TiVO3 (No. 148), at 300 K by r2SCAN+U => lattice thermal conductivity along the a axis within a single 100 nm grain 8.6 W/m-K, κ_L ∥ b (within one 100 nm grain) 8.6 W/m-K, c-axis lattice thermal conductivity of a single 100 nm grain 10 W/m-K
ordered PtS1.5Se0.5, platinum-site bismuth (site 3 of 3) in a sheet, 1 in 12 by DFT-HSE06 => calculated widest band gap in the vicinity of the Fermi level 1.335 eV, calculated energy gap between occupied and unoccupied states 0.000 eV
C3H8S2 (No. 14) by r2SCAN+rVV10 shifted to the HSE06 gap => refractive index n for 589 nm light polarised almost normal to the a–b plane 1.73, refractive index for 589 nm light polarised parallel to the b-axis 1.75, refractive index at 589 nm in a direction 5° from the a axis 1.82
Cu15Ta30Ti55 amorphous alloy by DFT-r2SCAN (remark: a learned potential made the glass; some cells are partly ordered; this method failed its lab check) => thermal conductivity κ at 100 K 1.95 W/m-K, thermal conductivity κ at 150 K 2.78 W/m-K, thermal conductivity κ at 200 K 3.56 W/m-K, thermal conductivity κ at 250 K 4.33 W/m-K, thermal conductivity κ at 400 K 6.62 W/m-K, thermal conductivity κ at 500 K 8.18 W/m-K